PBEsol+SOC predicts that CoMn₂B₂ [Cmmm] has a magnetic moment per formula unit of 5.62 μB.
r²SCAN predicts that SrEuF4 [P4/mmm] (remark: the magnetic order is undecided) has a magnetic moment per formula unit of 7.00 μB.
r²SCAN gives AlIn₂AgO₅ [P6̄m2] a magnetic moment per formula unit of 0.00 μB.
PBEsol predicts that Mn2SeTe [P3m1] (remark: not the ground state) has a magnetic moment per formula unit of 9.95 μB.
r²SCAN gives SnRu₄MnV₄ [R3̄m] a magnetic moment per formula unit of 0.45 μB.
r²SCAN predicts that BaAg6As2 [P4/mmm] has a magnetic moment per formula unit of 0.00 μB.
r²SCAN+U gives Cs2Mo3O10 [C2/c] a magnetic moment per formula unit of 0.00 μB.
r²SCAN gives PtNi₃Co₄ [P4/mmm] a magnetic moment per formula unit of 10.29 μB.
r²SCAN predicts that LiOH [P4/nmm] has a magnetic moment per formula unit of 0.00 μB.
r²SCAN predicts that Ir₄Rh [I4/m] has a magnetic moment per formula unit of 0.00 μB.
r²SCAN gives AuMg₂Na [Fm3̄m] a magnetic moment per formula unit of 0.00 μB.
r²SCAN+rVV10 predicts that GeS₄ [P4̄] has a magnetic moment per formula unit of 0.00 μB.
r²SCAN+U gives Fe₄YLa₃O₁₂ [Pm] a magnetic moment per formula unit of 0.00 μB.
HSE06 gives SnCoCl₄F₂ [P1̄] (remark: another spin order may be lower) a magnetic moment per formula unit of 3.00 μB.
r²SCAN gives ZrSc₁₆Ge₁₅O₅₆ [R3̄m] a magnetic moment per formula unit of 0.00 μB.
r²SCAN gives Sc₂YO₄ [Pnma] a magnetic moment per formula unit of 0.00 μB.
HSE06 gives Al₄GeC₄ [P6₃mc] a magnetic moment per formula unit of 0.00 μB.
r²SCAN gives NaKSe₃ [Cmc2₁] a magnetic moment per formula unit of 0.00 μB.
r²SCAN predicts that SnCrPdO₆ [P4₂nm] has a magnetic moment per formula unit of 0.00 μB.
r²SCAN+rVV10 gives AgCTeO₃F₃ [R3̄] a magnetic moment per formula unit of 0.00 μB.
PBEsol gives TiRbBr₃ [P6₃/mmc] (remark: other calculations of this phase find no net moment) a magnetic moment per formula unit of 1.38 μB.
SCAN gives NiAuCo [I4mm] (remark: another spin order may be lower) a magnetic moment per formula unit of 2.59 μB.
r²SCAN+rVV10 predicts that Na3Ba3Bi2Sb [P-62m] has a magnetic moment per formula unit of 0.00 μB.
r²SCANh predicts that TiSr₃O₅ [P4/ncc] has a magnetic moment per formula unit of 0.00 μB.